Formula  Symmetry  System  Functional  Average DOS within approximately ±0.2 eV of the Fermi level [states/eV per atom]
BaSbAs2  C2/m  at 4 GPa  r²SCAN+D3(BJ)  0.088
Pb3Ge7  I-4m2  -  PBEsol  0.409